Calculated properties

* Y2Au3Al4Si (space group P-4m2): r2SCAN states at the Fermi level 0.34 per eV per atom
* Ba₅RhP (space group P2₁/m): r²SCAN+rVV10 states at the Fermi level 0.43 per eV per atom
* Zr₆RuSn₂ (space group P6̄2m): r2SCAN states at the Fermi level 1.13 per eV per atom
* ordered Mg₄In₀.₅Ga₂.₅ (space group I4̄): r2SCAN states at the Fermi level 0.47 per eV per atom
* AcRuIrGe₂ (space group I4̄m2): r2SCAN states at the Fermi level 0.44 per eV per atom
* Mn₆SiB₂ (space group Immm): r2SCAN states at the Fermi level 0.44 per eV per atom
* CaPd2Ge (space group Cmcm): r2SCAN states at the Fermi level 0.38 per eV per atom
* Ti4MnFe (space group P4/mmm): r2SCAN states at the Fermi level 0.44 per eV per atom